DFT results

formula; symmetry; method; result
Co₂Mn; #164; r2SCAN meta-GGA; "one-dimensional r.m.s. amplitude of vibration of manganese atoms at 0 K 0.039 Å; one-dimensional r.m.s. amplitude of vibration of cobalt atoms at 0 K 0.039 Å"
SnMg₆O₈; #225; r2SCAN meta-GGA; "one-dimensional r.m.s. amplitude of vibration of magnesium atoms at 0 K 0.050 Å; one-dimensional r.m.s. amplitude of vibration of tin atoms at 0 K 0.029 Å; one-dimensional r.m.s. amplitude of vibration of oxygen atoms at 0 K 0.052 Å"
chalcopyrite ZnGeSb₂; #122; r²SCAN+rVV10; "one-dimensional r.m.s. amplitude of vibration of zinc atoms at 0 K 0.049 Å; one-dimensional r.m.s. amplitude of vibration of germanium atoms at 0 K 0.043 Å; one-dimensional r.m.s. amplitude of vibration of antimony atoms at 0 K 0.039 Å"
Mo₃Mn₂O₈; #186; r²SCAN+U; "one-dimensional r.m.s. amplitude of vibration of manganese atoms at 0 K 0.042 Å; one-dimensional r.m.s. amplitude of vibration of molybdenum atoms at 0 K 0.030 Å; one-dimensional r.m.s. amplitude of vibration of oxygen atoms at 0 K 0.053 Å"